| Compound | Space group | Functional | Result |
|---|---|---|---|
| Sc2W2C3 | C2/m | r²SCAN | free-carrier plasma frequency 3.59 eV; √⟨v_F²⟩ 4.91 ×10⁵ m/s; electrical resistivity times electron MFP 19.8 ×10⁻¹⁶ Ω m²; ωp,min 2.60 eV; largest intraband plasma frequency 4.21 eV; electrical resistivity times electron mean free path (ρ·λ) for transport along the best axis 14.8 ×10⁻¹⁶ Ω m² |
| Ag2Cu2AsO6 | C2/m | r2SCAN+U | free-carrier plasma frequency 1.79 eV; √⟨v_F²⟩ 1.86 ×10⁵ m/s; electrical resistivity times electron MFP 31.5 ×10⁻¹⁶ Ω m²; ωp,min 0.55 eV; largest intraband plasma frequency 2.84 eV; electrical resistivity times electron mean free path (ρ·λ) for transport along the best axis 13.4 ×10⁻¹⁶ Ω m² |
| SrCaN | P2_1/m | r2SCAN+rVV10 | free-carrier plasma frequency 2.66 eV; √⟨v_F²⟩ 5.08 ×10⁵ m/s; electrical resistivity times electron MFP 35.3 ×10⁻¹⁶ Ω m²; ωp,min 0.92 eV; largest intraband plasma frequency 3.22 eV; electrical resistivity times electron mean free path (ρ·λ) for transport along the best axis 23.8 ×10⁻¹⁶ Ω m² |
| LiIr5Be6 | Immm | r²SCAN | free-carrier plasma frequency 5.54 eV; √⟨v_F²⟩ 6.71 ×10⁵ m/s; electrical resistivity times electron MFP 11.6 ×10⁻¹⁶ Ω m²; ωp,min 4.72 eV; largest intraband plasma frequency 6.52 eV; electrical resistivity times electron mean free path (ρ·λ) for transport along the best axis 8.86 ×10⁻¹⁶ Ω m² |
| TiV3Mo4 | P4/mmm | r²SCAN | free-carrier plasma frequency 7.34 eV; √⟨v_F²⟩ 5.30 ×10⁵ m/s; electrical resistivity times electron MFP 5.63 ×10⁻¹⁶ Ω m²; ωp,min 7.24 eV; largest intraband plasma frequency 7.54 eV; electrical resistivity times electron mean free path (ρ·λ) for transport along the best axis 5.49 ×10⁻¹⁶ Ω m² |
| Zn2In3Ga4 | P-1 | r²SCAN | free-carrier plasma frequency 7.39 eV; √⟨v_F²⟩ 11.6 ×10⁵ m/s; electrical resistivity times electron MFP 10.9 ×10⁻¹⁶ Ω m²; ωp,min 6.13 eV; largest intraband plasma frequency 8.56 eV; electrical resistivity times electron mean free path (ρ·λ) for transport along the best axis 8.61 ×10⁻¹⁶ Ω m² |
| Ba5Ga2Bi | I4/mcm | r²SCAN | free-carrier plasma frequency 1.74 eV; √⟨v_F²⟩ 3.29 ×10⁵ m/s; electrical resistivity times electron MFP 56.7 ×10⁻¹⁶ Ω m²; ωp,min 1.01 eV; largest intraband plasma frequency 2.01 eV; electrical resistivity times electron mean free path (ρ·λ) for transport along the best axis 43.0 ×10⁻¹⁶ Ω m² |
| Sc9MgIn2 | P4/mmm | r²SCAN | free-carrier plasma frequency 2.51 eV; √⟨v_F²⟩ 2.76 ×10⁵ m/s; electrical resistivity times electron MFP 23.7 ×10⁻¹⁶ Ω m²; ωp,min 2.08 eV; largest intraband plasma frequency 2.70 eV; electrical resistivity times electron mean free path (ρ·λ) for transport along the best axis 20.8 ×10⁻¹⁶ Ω m² |
| Ba4Rh2Ag5 | P2/m | r²SCAN | free-carrier plasma frequency 2.93 eV; √⟨v_F²⟩ 4.09 ×10⁵ m/s; electrical resistivity times electron MFP 24.8 ×10⁻¹⁶ Ω m²; ωp,min 2.30 eV; largest intraband plasma frequency 3.42 eV; electrical resistivity times electron mean free path (ρ·λ) for transport along the best axis 18.4 ×10⁻¹⁶ Ω m² |
| HfZr3N2 | P-3m1 | r²SCAN | free-carrier plasma frequency 3.05 eV; √⟨v_F²⟩ 2.88 ×10⁵ m/s; electrical resistivity times electron MFP 16.9 ×10⁻¹⁶ Ω m²; ωp,min 2.98 eV; largest intraband plasma frequency 3.20 eV; electrical resistivity times electron mean free path (ρ·λ) for transport along the best axis 14.7 ×10⁻¹⁶ Ω m² |
| LaMgSn6 | P4/mmm | r²SCAN | free-carrier plasma frequency 5.44 eV; √⟨v_F²⟩ 8.24 ×10⁵ m/s; electrical resistivity times electron MFP 14.8 ×10⁻¹⁶ Ω m²; ωp,min 4.83 eV; largest intraband plasma frequency 5.73 eV; electrical resistivity times electron mean free path (ρ·λ) for transport along the best axis 13.7 ×10⁻¹⁶ Ω m² |
| MnNiRhAl | F-43m | r²SCAN | free-carrier plasma frequency 5.60 eV; √⟨v_F²⟩ 7.85 ×10⁵ m/s; electrical resistivity times electron MFP 13.3 ×10⁻¹⁶ Ω m²; degree of transport spin polarisation 93 % |
| WRh6Sn | P4/mmm | r²SCAN | free-carrier plasma frequency 4.38 eV; √⟨v_F²⟩ 4.38 ×10⁵ m/s; electrical resistivity times electron MFP 12.2 ×10⁻¹⁶ Ω m²; ωp,min 3.87 eV; largest intraband plasma frequency 4.61 eV; electrical resistivity times electron mean free path (ρ·λ) for transport along the best axis 11.0 ×10⁻¹⁶ Ω m² |
| Ir2NiGa | Fm-3m | r²SCAN | free-carrier plasma frequency 5.22 eV; √⟨v_F²⟩ 4.26 ×10⁵ m/s; electrical resistivity times electron MFP 10.1 ×10⁻¹⁶ Ω m²; degree of transport spin polarisation 51 % |
| AgAu4Zn2Al | R-3m | r²SCAN | free-carrier plasma frequency 8.42 eV; √⟨v_F²⟩ 13.7 ×10⁵ m/s; electrical resistivity times electron MFP 9.69 ×10⁻¹⁶ Ω m²; ωp,min 7.79 eV; largest intraband plasma frequency 8.72 eV; electrical resistivity times electron mean free path (ρ·λ) for transport along the best axis 9.10 ×10⁻¹⁶ Ω m² |
| AgSc6S4 | Cmcm | r²SCAN | free-carrier plasma frequency 2.64 eV; √⟨v_F²⟩ 3.04 ×10⁵ m/s; electrical resistivity times electron MFP 23.4 ×10⁻¹⁶ Ω m²; ωp,min 1.90 eV; largest intraband plasma frequency 3.24 eV; electrical resistivity times electron mean free path (ρ·λ) for transport along the best axis 16.4 ×10⁻¹⁶ Ω m² |
| LuCuGa2 | Cmcm | r²SCAN | free-carrier plasma frequency 4.59 eV; √⟨v_F²⟩ 6.09 ×10⁵ m/s; electrical resistivity times electron MFP 15.6 ×10⁻¹⁶ Ω m²; ωp,min 4.31 eV; largest intraband plasma frequency 5.12 eV; electrical resistivity times electron mean free path (ρ·λ) for transport along the best axis 12.4 ×10⁻¹⁶ Ω m² |
| Sc4ZnSnN2 | P-6m2 | r²SCAN | free-carrier plasma frequency 3.32 eV; √⟨v_F²⟩ 3.14 ×10⁵ m/s; electrical resistivity times electron MFP 18.3 ×10⁻¹⁶ Ω m²; ωp,min 1.40 eV; largest intraband plasma frequency 3.94 eV; electrical resistivity times electron mean free path (ρ·λ) for transport along the best axis 13.3 ×10⁻¹⁶ Ω m² |
| PrPtSi | I4_1md | r²SCAN | free-carrier plasma frequency 3.44 eV; √⟨v_F²⟩ 3.82 ×10⁵ m/s; electrical resistivity times electron MFP 18.0 ×10⁻¹⁶ Ω m²; ωp,min 3.30 eV; largest intraband plasma frequency 3.51 eV; electrical resistivity times electron mean free path (ρ·λ) for transport along the best axis 16.9 ×10⁻¹⁶ Ω m² |
| Nb6IrSn | Pm-3 | r²SCAN | free-carrier plasma frequency 3.23 eV; √⟨v_F²⟩ 2.63 ×10⁵ m/s; electrical resistivity times electron MFP 13.6 ×10⁻¹⁶ Ω m² |
| SrAg4Bi | F-43m | r²SCAN | free-carrier plasma frequency 3.85 eV; √⟨v_F²⟩ 6.49 ×10⁵ m/s; electrical resistivity times electron MFP 21.9 ×10⁻¹⁶ Ω m² |
| HfZr4N | C2/c | r²SCAN | free-carrier plasma frequency 2.10 eV; √⟨v_F²⟩ 2.41 ×10⁵ m/s; electrical resistivity times electron MFP 28.5 ×10⁻¹⁶ Ω m²; ωp,min 1.65 eV; largest intraband plasma frequency 2.46 eV; electrical resistivity times electron mean free path (ρ·λ) for transport along the best axis 20.3 ×10⁻¹⁶ Ω m² |
| Sc2RhGa2 | P4/mbm | r²SCAN | free-carrier plasma frequency 3.34 eV; √⟨v_F²⟩ 3.98 ×10⁵ m/s; electrical resistivity times electron MFP 18.2 ×10⁻¹⁶ Ω m²; ωp,min 2.05 eV; largest intraband plasma frequency 4.99 eV; electrical resistivity times electron mean free path (ρ·λ) for transport along the best axis 8.30 ×10⁻¹⁶ Ω m² |
| LaMgPd2P2 | P-3m1 | r²SCAN | free-carrier plasma frequency 3.83 eV; √⟨v_F²⟩ 5.31 ×10⁵ m/s; electrical resistivity times electron MFP 19.3 ×10⁻¹⁶ Ω m²; ωp,min 2.21 eV; largest intraband plasma frequency 4.42 eV; electrical resistivity times electron mean free path (ρ·λ) for transport along the best axis 15.2 ×10⁻¹⁶ Ω m² |